formula  symmetry  case  method  result
Mg2Co3In  Cmmm  -  PBEsol+SOC  electronic density of states near the Fermi level (within about 0.2 eV) 1.268 states/eV per atom; maximum atom-resolved spin moment 0.366 Bohr magnetons; maximum absolute m_orb over all atomic sites 0.046 Bohr magnetons
Co3CuSe4S4  C2/m  +1.5% shear strain between [010] and [100]  PET-MAD-S 1.6 (machine-learned potential)  energy difference ΔE with respect to the unstrained lattice 0.338 meV per atom; shear stress 0.388 GPa